crystal	system	method	emission width at 300 K (electron capture at charge 0) [eV]
rooseveltite (BiAsO4)	substitutional Sn on the Bi site (SnBi)	r2SCAN with HSE06 band edges	0.67